Crystal  Symmetry  Case  Theory  Result
wurtzite-stannite CdCu2S4Sn  -  temperature: 300 K  r²SCAN  lattice thermal conductivity 5.6 W/m-K; isotope-pure lattice thermal conductivity (LTC) 5.6 W/m-K; lattice contribution to the thermal conductivity with 100 nm grains 2.6 W/m-K; lattice thermal diffusivity (D_lat) 3.1 mm²/s; ρc_v 1.80 MJ/(m³ K); specific-heat-weighted anharmonic phonon linewidth in percent of frequency 2.1
monoclinic S2Y  P21/c  temperature: 600 K  r²SCAN  lattice thermal conductivity 1.5 W/m-K; isotope-pure lattice thermal conductivity (LTC) 1.5 W/m-K; lattice contribution to the thermal conductivity with 100 nm grains 1.4 W/m-K; lattice thermal diffusivity (D_lat) 0.77 mm²/s; ρc_v 2.00 MJ/(m³ K); specific-heat-weighted anharmonic phonon linewidth in percent of frequency 4.5
rhombohedral Al2Cr3CuS8  R3m  temperature: 300 K  r²SCAN  lattice thermal conductivity 12 W/m-K; isotope-pure lattice thermal conductivity (LTC) 12 W/m-K; lattice contribution to the thermal conductivity with 100 nm grains 4.6 W/m-K; lattice thermal diffusivity (D_lat) 5.8 mm²/s; ρc_v 2.05 MJ/(m³ K); specific-heat-weighted anharmonic phonon linewidth in percent of frequency 0.86
CsTi2Cl7  P2/c  at 600 K  r²SCAN+U+rVV10  phononic part of the thermal conductivity for heat flow along the crystallographic a axis 0.38 W/m-K; κ_lat (b axis) 0.68 W/m-K; phonon thermal conductivity parallel to c 0.67 W/m-K